DFT results

LDA run on Mg₇CuO₈ (space group P4/mmm, no. 123), V_Mg× (site 1 of 4), 32-atom supercell, elemental reference states (remark: doubtful: a missing or small moment may come from starting with too little spin, or none) finished: formation energy = 5.81 eV
r2SCAN run on cubic zirconium oxysulfide finished: compression modulus = 143 GPa
r2SCAN run on CoNi₃ (space group Cmmm, no. 65) (remark: metallic, and in good metals electrons carry most of the heat) finished: Pugh's ductility index (B/G) = 2.18, longitudinal acoustic velocity = 6.18 km/s, speed of sound (transverse waves) = 3.30 km/s, Debye velocity = 3.68 km/s, θ_Debye = 500 K, κph,min = 1.5 W/m·K
HSE06 run on Sc-for-W substitution at the WSi₂/Si interface, WSi₂(110) ∥ Si(001), areal density 1.12 × 10¹⁴ cm⁻² (remark: another sort of site lies lower; a lone dopant may differ; an idealized interface; the same calculation in r2SCAN failed its lab check) finished: energy of an interstitial at the interface relative to the main interface site = -1.36 eV, E(W site, 2nd WSi₂ atomic layer) − E(main interface site) = 0.00 eV, ΔE (substituting for W in bulk WSi₂, relative to the main interface site) = 0.89 eV
r2SCAN run on Zn₂GaO₂N (space group Cmc2₁, no. 36), temperature: 300, grain: 20 finished: c-axis lattice thermal conductivity at room temperature from the Boltzmann transport equation with r2SCAN = 39.48 W/m·K
r2SCAN run on ZrPd₃Au₃ (space group P6₃/m, no. 176) finished: bare Drude plasma energy = 2.78 eV, minimum unscreened ħω_p over polarizations = 2.33 eV, −ε′/ε″ (633 nm) = 0.10, percentage of solar radiation absorbed by an opaque slab = 40 %, visible light transmission (VLT) through a 10 nm film = 21 %, spectral extent of optical hyperbolicity = 0.00 eV
r2SCAN+rVV10 run on C₁₂H₁₆N₄NiO₄S (space group C2/c, no. 15) finished: hole mass mh at 24 degrees from [101] = 4.5 mₑ, hole mass mh at 23 degrees from [101̄] = 12 mₑ, effective hole mass parallel to b = 44 mₑ
r2SCAN run on Ca2LaAg2Al7 (space group R-3m) finished: interband ε2 at 0.5 eV = 72, interband ε2 at 0.75 eV = 40, interband ε2 at 1 eV = 34, interband ε2 at 1.25 eV = 31, interband ε2 at 1.5 eV = 31, interband ε2 at 2 eV = 21
r2SCAN run on ilmenite cadmium metastannate finished: electron DOS mass mde = 0.21 mₑ, effective DOS Nc (T = 300 K) = 2.4e+18 cm^-3, energy offset of the second conduction band from the first = 4.47 eV, effective hole mass = 3.8 mₑ, hole density-of-states effective mass = 15 mₑ, VB effective density of states at room temperature = 1.4e+21 cm^-3
PET-OMat-S (machine-learned potential) run on Mg₂Hf₂As₃P (space group Pm, no. 6) finished: volume = 20.3 A^3/atom
r2SCAN+rVV10 with HSE06 band edges run on Ir₂P(110) on an InGaN₂(100) [wurtzite (11-20)] substrate (remark: this method failed a lab check: a barrier's change between two metals on one substrate) finished: n-SBH = 0.283 eV, p-SBH = 1.31 eV
HSE06+D3(BJ) run on W₃MoS₃Se₅ (space group P3m1, no. 156) finished: lowest zone-centre optic mode frequency (negative when imaginary) = 22.95 1/cm
r2SCAN+rVV10 run on NbIr₃(100) on top of B₄C(010) finished: minimum distance across the interface d_min = 2.08 Å
r2SCAN+rVV10 with HSE06 band edges run on BaMgTe₂ (space group Pnma, no. 62), F_Te, growth environment most conducive to this defect, lattice site 4c (0.13, 0.25, 0.75) (remark: further charges may be stable) finished: formation energy at the VBM for charge state +1 = -0.45 eV, formation energy at the VBM for charge state -1 = 3.35 eV
PET-OMat-S (machine-learned potential) run on TaNbCu₃Al₃ (space group P4mm, no. 99), Au_Cu (next to 2 Al, 6 Cu, 2 Nb and 2 Ta), 1/12 substitution finished: substitution energy = -0.17 eV
r2SCAN run on Ru₂SbAs₃ (space group Pm, no. 6) finished: elastic tensor component C44 = 69.5 GPa, elastic tensor component C55 = 138 GPa, elastic tensor component C66 = 127 GPa, elastic tensor component C15 = -3.7 GPa, elastic tensor component C25 = -2.0 GPa, elastic tensor component C35 = -8.3 GPa
r2SCAN+U run on SrCa₇Mn₆Cr₂O₂₃ (space group P1, no. 1) finished: volume = 10.9 A^3/atom
r2SCAN run on WMo₄ (space group C2/m, no. 12) finished: mean density of states in a window of roughly ±0.2 eV centred on EF = 0.554 states/eV per atom
r2SCAN run on Fe2Pt8In (space group C2/m) finished: ωp = 3.41 eV, RMS Fermi velocity = 3.23 ×10⁵ m/s, electrical resistivity times electron MFP = 16.9 ×10⁻¹⁶ Ω m², lowest plasma frequency ωp = 3.11 eV, largest principal plasma frequency = 3.61 eV, ρλ along the most favorable axis = 14.6 ×10⁻¹⁶ Ω m²
r2SCAN+rVV10 run on SrNpBr₆ (space group C2/m, no. 12) finished: electron effective mass me* at 11° from the (001) normal = 4.9 mₑ, electron effective mass along a direction 11° from [100] = 8.2 mₑ, electron effective mass along b = 14 mₑ
r2SCAN run on Ge₃Sb₄O₁₂ (space group I4̄3d, no. 220) finished: volume = 15.4 A^3/atom
DD-RSH-CAM run on PtGeSe (space group Pca2₁, no. 29), I_Se (remark: further charges may be stable) finished: transition level ε(1+/0) measured from the VBM = 0.65 eV, transition level ε(1+/0) measured down from the CBM = 0.00 eV
r2SCAN run on Y₅Rh₂In₄ (space group Pbam, no. 55) finished: ωp = 2.82 eV, RMS Fermi velocity = 3.61 ×10⁵ m/s, electrical resistivity times electron MFP = 25.1 ×10⁻¹⁶ Ω m², lowest plasma frequency ωp = 1.91 eV, largest principal plasma frequency = 3.98 eV, ρλ along the most favorable axis = 15.0 ×10⁻¹⁶ Ω m²
r2SCAN run on full-Heusler Ni₂HfSn (space group Fm3̄m, no. 225), V_Ni×, at the Ni-rich extreme finished: defect formation energy without geometry optimisation = 0.42 eV, Δμ_tot = 0.0 μB